BaHfO₆SrTi (Pmm2) by SevenNet-l3i5 (machine-learned potential) → unit cell volume 137.6 Å³, number of formula units Z 1
Ho₂Si₃Zn₆ (P6̄2m) by r2SCAN → unit cell volume 186.6 Å³, number of formula units Z 1, volume per atom 16.96 Å³